With PBEsol, we obtain for orthorhombic ordered K$_{0.5}$Na$_{0.5}$AuS in Amm2 a formation enthalpy of -0.66 eV atom⁻¹.